First-principles data

According to r2SCAN meta-GGA, tetragonal Zr2CuIn (I4/mmm) has an enthalpy of formation of -0.28 eV atom⁻¹. At the HSE06 + SOC level, negative charge carriers (e⁻) in orthorhombic Ba4InNbO8 (Cmmm) shows a (PF/τ)_max (300 K) of 6.8 ×10¹⁰ W/(m K² s), a (PF/τ)_max (600 K) of 18 ×10¹⁰ W/(m K² s) and a (PF/τ)_max (900 K) of 25 ×10¹⁰ W/(m K² s). At the r²SCAN+rVV10 level, monoclinic Ag4Br5F2 (C2/m) shows a density of states at the Fermi level of 0.45 per eV per atom. At the r2SCAN meta-GGA level, SiMgOxNy glass (Si:Mg = 70:30, O:N = 76:24) (remark: a learned potential made the glass) shows a calculated energy gap including band tails of 3.527 eV. At the r²SCAN+rVV10 level, Ta0.76Nb0.24O2.5 glass (remark: a learned potential made the glass; this method failed its lab check; its conductivities tend to be low) shows an Allen–Feldman (AF) thermal conductivity at room temperature of 0.691 W m⁻¹ K⁻¹ and a thermal diffusivity coefficient at room temperature of 0.322 mm²/s. At the DFT (PBEsol) level, Ba4S3O (C2/m) (on the lattice of Ra4S3O) shows a lowest zone-center optical phonon frequency (negative if imaginary) of -111.9 1/cm, an ε∞ (isotropic average) of 4.934 and a directionally averaged long-wavelength refractive index of 2.221. At the DFT (PBEsol) level, trigonal Sn4Ge7C (P3m1) shows a B0 of 58 GPa. According to r2SCAN meta-GGA, tetragonal Zr4GeP (P4/mcc) has an interband ε2 at 3 eV of 15 and an interband ε2 at 5 eV of 11.